Task: estimate the PET-MAD-S 1.6 (machine-learned potential) result for Sn2ZnH6 (I4/mmm).
Answer: unit-cell volume 196.5 Å³ and number of formula units Z 2

Q: What does PBEsol give for Ir (Fd-3m)?
A: The unit-cell volume (24 atoms) is 363.9 Å³ and the volume per atom is 15.16 Å³.

Task: estimate the PBEsol result for La6TiNbBi10 (P-31m).
Answer: unit-cell volume 515.3 Å³, number of atoms in the cell 18 and volume per atom 28.63 Å³

Q: What does LAK give for diamond cubic Si (Fd-3m)?
A: The unit-cell volume (8 atoms) is 162.9 Å³.

Q: What does HSE06+D3(BJ) give for VTe2 (R3m)?
A: The unit-cell volume (hexagonal axes, Z = 3) is 210.4 Å³.

Task: estimate the HSE06+D3(BJ) result for Mo2W2S5Te3 (P3m1).
Answer: unit-cell volume (12 atoms) 225.3 Å³ and volume per atom 18.77 Å³

Task: estimate the MACE-MPA-0 (machine-learned potential) result for V2MoO8 (Cm).
Answer: unit-cell volume 315.5 Å³, number of atoms in the cell 22 and volume per atom 14.34 Å³

Q: What does r2SCAN give for GdTiTaO6 (P312)?
A: The unit-cell volume is 114.4 Å³ and the number of atoms in the cell is 9.

Task: estimate the r2SCAN result for BaPa2O6 (I4/mmm).
Answer: unit-cell volume 261.0 Å³ and number of atoms in the cell 18

Task: estimate the HSE12s result for Y2HfNiCu2Al3 (Amm2).
Answer: unit-cell volume 324.9 Å³ and number of atoms in the cell 18

Task: estimate the r2SCAN+rVV10 result for Y2ScNi2Bi5 (P3m1).
Answer: unit-cell volume (Z = 8) 2062 Å³

Q: What does r2SCAN give for SrCeV2O8 (I-4m2)?
A: The unit-cell volume is 346.1 Å³ and the number of atoms in the cell is 24.